## LaYCu2O4 (P-3m1)
r2SCAN shifted to the HSE06 gap results
n_∞: 2.05
high-frequency dielectric constant ε_∞: 4.22
real refractive index (589 nm): 2.14
birefringence Δn at long wavelengths: 0.126
optical anisotropy Δn (589 nm): 0.163
reciprocal dispersive power: 16

## Sr2Ag3RuO6 (C2/m)
r2SCAN shifted to the HSE06 gap results
n_∞: 2.34
high-frequency dielectric constant ε_∞: 5.50
real refractive index (589 nm): 2.63
birefringence Δn at long wavelengths: 0.163
optical anisotropy Δn (589 nm): 0.297
direct absorption onset at α = 1 μm⁻¹: 2.36 eV

## NiFeSnO4 (Imma)
r2SCAN+U shifted to the HSE06 gap results
n_∞: 2.01
high-frequency dielectric constant ε_∞: 4.06
real refractive index (589 nm): 2.08
birefringence Δn at long wavelengths: 0.048
optical anisotropy Δn (589 nm): 0.058
direct absorption onset at α = 1 μm⁻¹: 3.23 eV

## Cs3La2TbS6 (C2/m)
r2SCAN+rVV10 shifted to the HSE06 gap results
n_∞: 2.15
high-frequency dielectric constant ε_∞: 4.63
real refractive index (589 nm): 2.25
birefringence Δn at long wavelengths: 0.071
optical anisotropy Δn (589 nm): 0.089
reciprocal dispersive power: 15

## CsLiTiF6 (Pbcn)
r2SCAN shifted to the HSE06 gap results
n_∞: 1.52
high-frequency dielectric constant ε_∞: 2.30
real refractive index (589 nm): 1.53
birefringence Δn at long wavelengths: 0.015
optical anisotropy Δn (589 nm): 0.017
reciprocal dispersive power: 57

## RbKMg₂Sb₂ (P4mm, no. 99)
r2SCAN+rVV10 shifted to the HSE06 gap results
n_∞: 2.68
high-frequency dielectric constant ε_∞: 7.19
real refractive index (589 nm): 3.18
birefringence Δn at long wavelengths: 0.080
optical anisotropy Δn (589 nm): 0.203
direct absorption onset at α = 1 μm⁻¹: 2.04 eV

## SrCa₈As₆ (R-3, no. 148)
r2SCAN+rVV10 shifted to the HSE06 gap results
n_∞: 2.65
high-frequency dielectric constant ε_∞: 7.00
real refractive index (589 nm): 3.05
birefringence Δn at long wavelengths: 0.059
optical anisotropy Δn (589 nm): 0.120
direct absorption onset at α = 1 μm⁻¹: 2.60 eV

## KCoFe₂Br₈ (P1, no. 1)
r2SCAN+U+rVV10 shifted to the HSE06 gap results
n_∞: 1.98
high-frequency dielectric constant ε_∞: 3.90
real refractive index (589 nm): 2.11
birefringence Δn at long wavelengths: 0.036
optical anisotropy Δn (589 nm): 0.053
direct absorption onset at α = 1 μm⁻¹: 1.66 eV

## NiTaO(PO₄)₂ (Pnma, no. 62)
r2SCAN+U shifted to the HSE06 gap results
n_∞: 1.91
high-frequency dielectric constant ε_∞: 3.63
real refractive index (589 nm): 1.95
birefringence Δn at long wavelengths: 0.250
optical anisotropy Δn (589 nm): 0.445
direct absorption onset at α = 1 μm⁻¹: 1.35 eV

## Sr₂ScReO₆ (P2₁/c, no. 14)
r2SCAN shifted to the HSE06 gap results
n_∞: 2.83
high-frequency dielectric constant ε_∞: 8.02
real refractive index (589 nm): 1.37
birefringence Δn at long wavelengths: 0.699
optical anisotropy Δn (589 nm): 2.046
direct absorption onset at α = 1 μm⁻¹: 1.35 eV

## Cs3InS3 (C2/m)
r2SCAN+rVV10 shifted to the HSE06 gap results
n_∞: 1.95
high-frequency dielectric constant ε_∞: 3.79
real refractive index (589 nm): 2.02
birefringence Δn at long wavelengths: 0.074
optical anisotropy Δn (589 nm): 0.090
reciprocal dispersive power: 18

## Sr3HoRhO6 (R-3c)
r2SCAN shifted to the HSE06 gap results
n_∞: 2.03
high-frequency dielectric constant ε_∞: 4.13
real refractive index (589 nm): 2.08
birefringence Δn at long wavelengths: 0.113
optical anisotropy Δn (589 nm): 0.126
reciprocal dispersive power: 30

## RbAuBr₆ (P-1, no. 2)
r2SCAN+rVV10 shifted to the HSE06 gap results
n_∞: 2.24
high-frequency dielectric constant ε_∞: 5.00
real refractive index (589 nm): 2.53
birefringence Δn at long wavelengths: 0.288
optical anisotropy Δn (589 nm): 0.364
direct absorption onset at α = 1 μm⁻¹: 2.38 eV

## NH4AgMoS4 (I-4)
r2SCAN+rVV10 shifted to the HSE06 gap results
n_∞: 2.57
high-frequency dielectric constant ε_∞: 6.60
real refractive index (589 nm): 3.10
birefringence Δn at long wavelengths: 0.080
optical anisotropy Δn (589 nm): 0.019
direct absorption onset at α = 1 μm⁻¹: 2.34 eV

## PdGeTeS₂ (C2/m, no. 12)
r2SCAN+rVV10 shifted to the HSE06 gap results
n_∞: 2.99
high-frequency dielectric constant ε_∞: 8.91
real refractive index (589 nm): 3.75
birefringence Δn at long wavelengths: 0.469
optical anisotropy Δn (589 nm): 0.921
direct absorption onset at α = 1 μm⁻¹: 1.99 eV

## Ba₂LaSbO₆ (Fm-3m, no. 225)
r2SCAN shifted to the HSE06 gap results
n_∞: 1.94
high-frequency dielectric constant ε_∞: 3.77
real refractive index (589 nm): 1.97
reciprocal dispersive power: 42
direct absorption onset at α = 1 μm⁻¹: 6.47 eV
calculated absorption threshold measured from the band-gap energy: 0.65 eV

## C₈H₈O₃ (P-1, no. 2)
r2SCAN+rVV10 shifted to the HSE06 gap results
n_∞: 1.79
high-frequency dielectric constant ε_∞: 3.20
real refractive index (589 nm): 1.85
birefringence Δn at long wavelengths: 0.489
optical anisotropy Δn (589 nm): 0.568
reciprocal dispersive power: 17

## Fr₄BeBi₂ (R-3m, no. 166)
r2SCAN shifted to the HSE06 gap + SOC results
n_∞: 2.54
high-frequency dielectric constant ε_∞: 6.46
real refractive index (589 nm): 3.02
birefringence Δn at long wavelengths: 0.293
optical anisotropy Δn (589 nm): 0.869
direct absorption onset at α = 1 μm⁻¹: 1.32 eV

## FePaF₆ (Immm, no. 71)
r2SCAN+U shifted to the HSE06 gap results
n_∞: 1.43
high-frequency dielectric constant ε_∞: 2.04
real refractive index (589 nm): 1.44
birefringence Δn at long wavelengths: 0.008
optical anisotropy Δn (589 nm): 0.009
reciprocal dispersive power: 61

## NaSb₂ (C2/m, no. 12)
r2SCAN+rVV10 shifted to the HSE06 gap results
n_∞: 4.10
high-frequency dielectric constant ε_∞: 16.8
real refractive index (589 nm): 4.56
birefringence Δn at long wavelengths: 0.897
optical anisotropy Δn (589 nm): 1.362
direct absorption onset at α = 1 μm⁻¹: 0.91 eV

## Pu2ONBr (C2/m)
r2SCAN shifted to the HSE06 gap results
n_∞: 2.72
high-frequency dielectric constant ε_∞: 7.40
real refractive index (589 nm): 3.38
birefringence Δn at long wavelengths: 0.381
optical anisotropy Δn (589 nm): 0.744
direct absorption onset at α = 1 μm⁻¹: 1.97 eV

## CsAlP2Se3S4 (C2)
r2SCAN+rVV10 shifted to the HSE06 gap results
n_∞: 2.29
high-frequency dielectric constant ε_∞: 5.25
real refractive index (589 nm): 2.43
birefringence Δn at long wavelengths: 0.210
optical anisotropy Δn (589 nm): 0.292
reciprocal dispersive power: 11

## Pb6LaO7Br (Cmcm)
r2SCAN+rVV10 shifted to the HSE06 gap results
n_∞: 2.32
high-frequency dielectric constant ε_∞: 5.40
real refractive index (589 nm): 2.46
birefringence Δn at long wavelengths: 0.059
optical anisotropy Δn (589 nm): 0.080
reciprocal dispersive power: 12

## CsPuVI₆ (P312, no. 149)
r2SCAN+U+rVV10 shifted to the HSE06 gap results
n_∞: 1.86
high-frequency dielectric constant ε_∞: 3.44
real refractive index (589 nm): 1.91
birefringence Δn at long wavelengths: 0.047
optical anisotropy Δn (589 nm): 0.067
direct absorption onset at α = 1 μm⁻¹: 2.70 eV